Simulation summary

With mBJ, we obtain for Al₃As₄In (space group #38) a computed minimum vertical band gap of 1.898 eV.

With DFT-r2SCAN, we obtain for AuCaSn (space group #44) a reflectance at 450 nm of 53 %, a reflectance at 550 nm of 53 %, a reflectance at 633 nm of 52 % and a reflectance at 650 nm of 52 %.

Calculations on a V_{S} center in BeMgS₂ (space group #122) (in the growth that favours it most) with r2SCAN with HSE06 band edges yield a charge-state +2 formation energy (E_F at the VB maximum) of -2.24 eV, a charge-state +1 formation energy (E_F at the VB maximum) of -0.13 eV, a charge-state 0 formation energy (E_F at the VB maximum) of 2.37 eV, a charge-state -1 formation energy (E_F at the VB maximum) of 6.77 eV and a charge-state -2 formation energy (E_F at the VB maximum) of 11.24 eV.

Calculations on Mo on As's site in NbO(AsO4) (space group P4/n) with r2SCAN with HSE06 band edges (remark: further charges may be stable) yield a zero-phonon line for hole capture in charge state 0 of 3.94 eV, a relaxation energy E_rel (hole capture, initial charge 0) of 0.84 eV, an average phonon energy for hole capture in charge state 0 of 96 meV, a lower-bound Huang-Rhys factor for capture of a hole by the defect with charge 0 of 8.8, a classical activation barrier to radiationless hole capture at a centre of charge 0 of 2.84 eV and an emission peak energy for radiative hole capture in charge state 0 of 3.09 eV.

Calculations on N₂STe₂Y₄ (space group #12) with DFT-r2SCAN yield a 11 component of the elastic stiffness tensor in Voigt notation of 120 GPa, a 12 component of the elastic stiffness tensor in Voigt notation of 54.2 GPa, a 13 component of the elastic stiffness tensor in Voigt notation of 35.9 GPa, a 22 component of the elastic stiffness tensor in Voigt notation of 142 GPa, a 23 component of the elastic stiffness tensor in Voigt notation of 35.9 GPa and a 33 component of the elastic stiffness tensor in Voigt notation of 119 GPa.

With DFT-HSE06, we obtain for MoZnAs2 (space group R3m) an E_f of -0.13 eV atom⁻¹.

With r2SCAN+rVV10, we obtain for Cu₂Ni₂Sb₄Sr₃ (space group #164) a plasma energy of 2.99 eV, a root-mean-square Fermi velocity of 4.12 ×10⁵ m/s, a ρ_0 × λ of 25.1 ×10⁻¹⁶ Ω m², a plasma frequency along the direction where it is lowest of 0.34 eV, a maximum plasma frequency of 3.65 eV and a figure of merit ρλ along the optimal transport axis of 16.9 ×10⁻¹⁶ Ω m².

With r2SCAN+rVV10, we obtain for C₃H₆LiO₇P (space group #2) a rigidity modulus of 12.1 GPa, an E of 30.1 GPa, a Poisson's ratio of 0.24, a density of 1.93 g/cc, a bulk modulus of 16.6 GPa and a universal anisotropic index of 1.6.

With DFT-PBEsol, we obtain for AsAuSn (space group #5) a V/N of 24.2 Å^3/atom.

With r2SCAN+rVV10, we obtain for a-Si₀.₇₆Al₀.₂₄O₀.₈₈N₀.₆₇ (remark: a learned potential made the glass) a density of 2.877 g/cc, an E of 163.435 GPa, a mean coordination of the cations of 4.094, an average bond length of 1.726 Å and a formation energy E_f of -2.102 eV atom⁻¹.

Calculations on the (111) surface plane of B20 GeRu (space group #198) (terminated by 3 Ru, with 3 Ge beneath, from the bulk band edges) with DFT-HSE06 yield an E_vac − E_CBM of 4.00 eV.

Calculations on Ge3S3Se2Te (space group P3m1) (on the lattice of Hf3S3Se2Te) with DFT-HSE06 yield a computed energy band gap of 0.00 eV.